Compound & Symmetry & Theory & Highest zone-center phonon frequency of the computed cell [cm-1] \\
\hline
Bi$_{2}$Te$_{2}$S & #12 & rVV10 & 183.3 \\